* GaO6RuSb (P42nm, tetragonal), for T = 600 K: DFT (r2SCAN) phonon thermal conductivity along the a axis 12 W/m·K, κph ∥ b 12 W/m·K, κL,c 15 W/m·K
* C2O6V (P21/c, monoclinic), for T = 600 K: r2SCAN+U phonon thermal conductivity (κph) 2.0 W/m·K, isotopically pure lattice thermal conductivity 2.0 W/m·K, lattice thermal conductivity at a grain size of 100 nm 1.9 W/m·K, phonon thermal diffusivity 0.66 mm²/s, CV 3.07 MJ/(m³ K), heat-capacity-weighted relative anharmonic linewidth (% of phonon frequency) 6.7